First-principles data

## YCuSnSe2S (Cc), -1.2% biaxial strain in the (100) plane
r2SCAN meta-GGA results
total (electronic + ionic) dielectric constant: 20.7